DFT results

According to r2SCAN, hexagonal MnTiTe2 (space group P-6m2) has a magnetic moment of 0.00 μB/atom.

At the HSE06 level, rhombohedral MgMnTi2O6 (space group R3) shows a magnetic moment of 0.00 μB/atom.

At the r2SCAN level, cubic Na4Sr4Ti3GeRu4O24 (space group P-43m) shows a magnetic moment of 0.00 μB/atom.

According to r2SCAN, orthorhombic La2Co5Zn5 (space group Pmmm) has a magnetic moment of 0.00 μB/atom.

According to TPSS, tetragonal Ta4Fe5Ge (space group P4/mmm) (using the V4Fe5Ge cell parameters) has a magnetic moment of 0.37 μB/atom.

According to r²SCAN+rVV10, Y3Ni4Zn2 (space group Amm2) has a magnetic moment of 0.00 μB/atom.

According to r2SCAN, tetragonal Zn5Ga4Al (space group P4/mmm) has a magnetic moment of 0.00 μB/atom.

At the HSE06 level, tetragonal Cd2OS (space group I-42d) shows a magnetic moment of 0.00 μB/atom.

At the r2SCAN level, TiMoPt2 (space group Pmma) shows a magnetic moment of 0.00 μB/atom.

According to PBEsol, orthorhombic GdPdAl (space group Pnma) has a magnetic moment of 2.38 μB/atom.

According to r2SCAN, monoclinic Ti2Au3Al (space group P2/m) has a magnetic moment of 0.00 μB/atom.

According to LDA, the (110) surface of TiMnIrSn (space group F-43m) (8.7 Å film) has a magnetic moment of 0.77 μB/atom.

According to r2SCAN, HfNb3Fe8 (space group P3m1) has a magnetic moment of 1.40 μB/atom.

At the r2SCAN level, hexagonal Sr5Ir3O12 (space group P-62m) shows a magnetic moment of 0.08 μB/atom.

According to HSE06, monoclinic RbScSnO4 (space group C2/m) has a magnetic moment of 0.00 μB/atom.

At the r²SCAN+U level, monoclinic TlCuGaF6 (space group C2) shows a magnetic moment of 0.11 μB/atom.